{"compound": "Au2Pb3Bi", "space_group": "P-4m2, No. 115", "method": "r²SCAN", "unit cell volume (6 atoms) [Å³]": 170.7}
{"compound": "ScBi2SbTe6", "space_group": "Pm", "method": "HSE06+D3", "volume of the conventional unit cell (10 atoms) [Å³]": 331.0, "volume per atom [Å³]": 33.10}